When tetragonal perovskite PbTiO3 is calculated with MACE-MPA-0 (machine-learned potential), the unit cell volume (Z = 1) is 72.17 Å³.
When C14 Lu3 Zr13 in Pm-3m is calculated with r2SCAN meta-GGA, the unit cell volume (60 atoms) is 852.0 Å³.
We ran DFT (PBEsol) on Sn3PbO8 in Pm and found that its unit cell volume (Z = 1) is 145.6 Å³.
We ran r2SCAN meta-GGA on Mo1 S24 Sc22 Se24 Y1 in P1 and found that its unit cell volume is 1554 Å³ and its number of atoms in the cell is 72.
We ran r2SCAN meta-GGA on Hf2CSn MAX phase in P6_3/mmc and found that its unit cell volume (8 atoms) is 138.6 Å³ and its volume per atom is 17.32 Å³.
We ran r2SCAN meta-GGA on YIn(PO4)2 in I-4m2 and found that its unit cell volume is 276.5 Å³, its number of atoms in the cell is 24 and its volume per atom is 11.52 Å³.
We ran PET-OMat-S (machine-learned potential) on Au1 Mn2 Si1 in P4/mmm and found that its unit cell volume is 53.78 Å³ and its number of atoms in the cell is 4.
When Br4 I2 Np1 Rb2 in C2/m is calculated with r2SCAN+rVV10, the unit cell volume is 692.8 Å³ and the number of formula units Z is 2.
When Ca1 Hf1 N2 in P4/nmm is calculated with MS2, the unit cell volume is 125.6 Å³ and the number of formula units Z is 2.
When stishovite (SiO2) in P42/mnm is calculated with BKS (force field), the unit cell volume (6 atoms) is 45.75 Å³ and the volume per atom is 7.625 Å³.
We ran DFT (PBEsol) on Ir1 Ni2 Pt2 Ru3 Si8 in Cm and found that its unit cell volume is 414.8 Å³ and its number of atoms in the cell is 32.
We ran DFT (PBEsol) on Ba1 Bi1 Cu1 in P6_3/mmc and found that its unit cell volume (Z = 2) is 177.9 Å³.
We ran r2SCAN meta-GGA on O7 V2 Zr1 in P6_3/mmc and found that its unit cell volume is 396.6 Å³, its number of atoms in the cell is 20 and its volume per atom is 19.83 Å³.
We ran SevenNet-l3i5 (machine-learned potential) on BaAlCu2 in R3m and found that its unit cell volume (hexagonal axes) is 284.8 Å³ and its number of atoms in the cell is 12.
When Co1 Ge2 H6 Mg6 in Immm is calculated with r2SCAN meta-GGA, the unit cell volume is 382.8 Å³ and the number of formula units Z is 2.
When F6 Mg1 Mo1 Na1 in P-31c is calculated with r2SCAN+U, the unit cell volume is 220.5 Å³ and the number of formula units Z is 2.